First-principles data

Task: estimate the PBEsol result for Ba2MgAl2As4 in C2/m, monoclinic.
Answer: unit cell volume (18 atoms) 448.1 Å³

Task: estimate the SevenNet-0 (machine-learned potential) result for ScIn2Al3Mg3O12 in Cm, monoclinic.
Answer: unit cell volume 479.0 Å³ and number of atoms in the cell 42

Task: estimate the r²SCAN+rVV10 result for elemental chlorine in I4/m, tetragonal.
Answer: volume of the conventional unit cell 470.0 Å³ and number of atoms in the cell 16

Task: estimate the PBEsol result for Sn5S2Se2Te in R3m, rhombohedral.
Answer: conventional cell volume (hexagonal axes) 782.6 Å³, number of formula units Z 3 and volume per atom 26.09 Å³

Task: estimate the r²SCAN result for cotunnite (PbCl2) in Pnma.
Answer: unit-cell volume 320.5 Å³, number of atoms in the cell 12 and volume per atom 26.71 Å³

Q: What does PBEsol give for Ni3Cd2Ga in P4/mmm?
A: The unit cell volume is 81.37 Å³ and the number of formula units Z is 1.

Task: estimate the MEAM (force field) result for MnFe3 in Pmmn, orthorhombic.
Answer: cell volume 95.25 Å³ and number of formula units Z 2

Task: estimate the PBEsol result for Mn3Si in Fm-3m (remark: doubtful).
Answer: volume of the unit cell 172.4 Å³ and number of atoms in the cell 16